DFT results

VFeSi [Pnma] / r2SCAN / principal EFG component V_zz at the Si site -1.40 ×10²¹ V/m² / (V_xx − V_yy)/V_zz at the Si site 0.74